crystal  space group  case  method  remark  result
melilite-type CoK₂O₇V₂  -  -  r2SCAN+U  -  nearest neighbours (V–O) 1.65 Å; nearest neighbours (Co–O) 1.95 Å; nearest neighbours (K–O) 2.75 Å
MgPa2O6  C2/c  -  r2SCAN0  -  calculated band gap 5.92 eV
AlC₃Y₃  Pmma  electron carriers  r2SCAN + spin-orbit coupling  The undoped crystal's own electrons and holes change the coefficient by 10 μV/K or more up to 10²¹ per cm³ at 300 K, up to 10²¹ at 600 K and up to 10²¹ at 900 K, and the second set's often at heavier doping and lower temperature too. Those values, of which some even have their sign reversed, hang on the overlap, and on giving electrons and holes the same relaxation time. r2SCAN can close a real gap. HSE06 gives these bands no gap  Seebeck coefficient at 300 K (doping 1e+18 per cm³) 2 μV/K; Seebeck coefficient at 300 K (doping 1e+19 per cm³) 2 μV/K; Seebeck coefficient at 300 K (doping 1e+20 per cm³) 2 μV/K; Seebeck coefficient at 300 K (doping 1e+21 per cm³) 2 μV/K
Sb₅Si₃Zr₄  P4̄m2  -  r²SCAN  -  states at the Fermi level 0.29 per eV per atom